Simulation summary

HSE06 predicts that Li in an interstitial position (Liᵢ) in ε-molybdic oxide (remark: further charges may be stable) has an E(1+/0) - E_VBM of 3.06 eV and an E_CBM - E(1+/0) of 0.48 eV. r2SCAN predicts that Ag₂MnS₃ (Cc) has a mean atoms-in-molecules (AIM) charge on Ag of 0.50 e, a mean atoms-in-molecules (AIM) charge on Mn of 1.25 e and a mean atoms-in-molecules (AIM) charge on S of -0.75 e. r²SCAN+rVV10 gives BaMgS₂ (Cmcm) a Vzz(Ba) of 4.05 ×10²¹ V/m², a η of the EFG at Ba of 0.40, a size of the Ba NMR quadrupolar coupling CQ of 23.1 MHz, a max. NQR freq. (Ba) of 11.9 MHz, a Vzz(Mg) of 0.71 ×10²¹ V/m² and a η of the EFG at Mg of 0.43. r²SCAN with HSE06 band edges gives a N dopant on a S site (N_S) in IrPS (P2₁3) an unpaired-electron count n_unp at a net charge of 0 of 1 and an unpaired-electron count n_unp at a net charge of -1 of 0.00. r2SCAN gives InLaMg (P-62m) an ε′(633 nm) of -6.5 and an imaginary part of the dielectric constant at a wavelength of 633 nm of 28. r²SCAN+rVV10 predicts that the (100) surface of Ba4HfAs4 (P42/nmc) (ending in Ba (out of BaAs) over As (out of BaAs) and Ba2HfAs2) has a direction-averaged surface stress (tensile positive) of 0.2 N/m. r2SCAN gives Cr₉O₂S₂₂Sr₆ (R-3) a density of 3.56 g cm⁻³. r²SCAN+rVV10 predicts that the (001) surface of NdScSb (I4/mmm) (ending in Nd over Sb) has a surface energy of 0.9 J/m^2.